{"formula": "BaSr7Ti8O24", "sg": "Pm-3m, no. 221", "case": "partner: Pd(001)", "xc": "r2SCAN+rVV10", "adhesion energy per unit area on Pd(001) calculated with r2SCAN+rVV10 [J m⁻²]": 1.91, "W_ad/W_coh with Pd(001) (r²SCAN+rVV10)": 0.46}
{"formula": "MoNiP2", "sg": "P63/mmc, no. 194", "case": "mobile holes (h⁺)", "xc": "HSE06 + spin-orbit coupling", "thermopower S with 1e+18 carriers/cm³ at room temperature [μV K⁻¹]": 1, "thermopower S with 1e+19 carriers/cm³ at room temperature [μV K⁻¹]": 1, "thermopower S with 1e+20 carriers/cm³ at room temperature [μV K⁻¹]": 1}
{"formula": "LiGaNb2O4", "sg": "P63/mmc", "xc": "r2SCAN meta-GGA", "magnetic moment [Bohr magnetons per atom]": 0.00}
{"formula": "CaPb2Hf3O9", "sg": "Cmmm, no. 65", "case": "at 3 GPa", "xc": "DSH", "remark": "doubtful: the k-points may have missed a band edge, or a crossing of bands", "computed E_gap [eV]": 4.98}
{"formula": "Cs4Ga2H8ClF", "sg": "I4/mmm, no. 139", "xc": "PBEsol+D3", "ΔE_mix vs. P4/mmm Cs2GaH4F and P4/mmm Cs2GaH4Cl [meV atom⁻¹]": -6.854}
{"formula": "WSb2O8", "sg": "Cmcm", "xc": "r2SCAN+rVV10", "volume [Å³/atom]": 13.6}
{"formula": "Sr2AgGa3Ge4", "sg": "P-4m2", "case": "neutral Ag-on-Ga antisite (5-fold site), 30-atom cell", "xc": "r2SCAN meta-GGA", "DOS near E_F (about ±0.4 eV) [states/eV per atom]": 0.305}
{"formula": "C26H24CoN10O4S4", "sg": "P-1, no. 2", "xc": "r2SCAN+rVV10", "formation energy [eV/atom]": -0.11}
{"formula": "AlTiTaO6", "sg": "P-31c, no. 163", "xc": "r2SCAN + spin-orbit coupling", "band gap E_g including spin-orbit coupling (r2SCAN) [eV]": 2.86}
{"formula": "Ga2Si2O7", "sg": "P21/c, no. 14", "case": "mobile holes (h⁺)", "xc": "HSE06 + spin-orbit coupling", "remark": "The holes are so heavy that they may hop rather than move in bands, which the calculation assumes", "thermopower S with 1e+18 carriers/cm³ at 900 K [μV K⁻¹]": 876, "thermopower S with 1e+19 carriers/cm³ at 900 K [μV K⁻¹]": 678, "thermopower S with 1e+20 carriers/cm³ at 900 K [μV K⁻¹]": 480, "thermopower S with 1e+21 carriers/cm³ at 900 K [μV K⁻¹]": 281}
{"formula": "CaMg14MnO16", "sg": "P4/mmm, no. 123", "xc": "r2SCAN+U", "largest atomic magnetic moment [μ_B]": 4.18, "μ_0M [T]": 0.00, "energy of the lowest non-ferromagnetic order relative to the ferromagnetic state [meV per magnetic atom]": -24}
{"formula": "TaRuAl", "sg": "Cmcm, no. 63", "xc": "MACE-MPA-0 (machine-learned potential)", "remark": "without LO-TO splitting", "highest-frequency Γ mode without LO–TO splitting [cm⁻¹]": 388}